Calculated properties

According to r2SCAN, Cu$_{2}$ZnPbS$_{4}$ (I-42m) has a unit cell volume of 330.2 Å³ and a number of atoms in the cell of 16.
At the PBEsol level, Zn$_{2}$SnGeN$_{4}$ (Pc) shows a cell volume V of 197.3 Å³, a number of formula units Z of 2 and a volume per atom of 12.33 Å³.
According to vdW-DF3-opt2, Pb$_{3}$(B$_{3}$O$_{7}$)(NO$_{3}$) (Pnma) has a volume of the unit cell (Z = 4) of 922.1 Å³ and a volume per atom of 13.56 Å³.
At the LDA level, WS$_{3}$ (Cmcm) shows a unit-cell volume of 402.7 Å³ and a number of atoms in the cell of 16.
According to Stillinger-Weber (force field), Zn8SeTe7 (Pmm2) has a unit cell volume of 441.9 Å³, a number of formula units Z of 1 and a volume per atom of 27.62 Å³.
At the PBEsol level, YMg$_{32}$Rh$_{31}$Si$_{32}$ (Cm) shows a volume of the unit cell of 2949 Å³ and a number of formula units Z of 2.
At the revPBE+D3(BJ) level, AlN (F-43m) shows a unit cell volume (Z = 4) of 81.39 Å³.
At the PBE level, Au$_{2}$HgInSn (P-6m2) shows a cell volume V of 246.2 Å³, a number of atoms in the cell of 10 and a volume per atom of 24.62 Å³.
At the SevenNet-l3i5 (machine-learned potential) level, NaBiO2 (R-3m) shows a volume of the unit cell (hexagonal axes) of 185.5 Å³ and a number of atoms in the cell of 12.
According to LDA, PdGeSe$_{4}$ (P2/m) has a volume of the unit cell (Z = 1) of 124.2 Å³.
According to HSE06, CsK$_{2}$I$_{3}$ (P-3m1) has a cell volume V of 299.7 Å³ and a number of atoms in the cell of 6.
According to r2SCAN, Sr$_{3}$Pd$_{2}$Pt$_{7}$ (R-3m) has a unit cell volume (hexagonal axes, 36 atoms) of 691.6 Å³.